We ran PET-OMAD-S (machine-learned potential) on GaPO4 [I-4] and found that its unit cell volume (12 atoms) is 181.2 Å³. When Sr2MgOsSi2 [P4/nmm] is calculated with DFT-PBEsol, the unit cell volume is 280.3 Å³, the number of atoms in the cell is 12 and the volume per atom is 23.36 Å³. We ran DFT (r2SCAN) on LuAlH$_3$F$_9$ [R3] and found that its unit cell volume (hexagonal axes, 42 atoms) is 494.8 Å³. We ran DFT-PBEsol on monoclinic sodium hydroxide and found that its unit cell volume (Z = 2) is 62.85 Å³.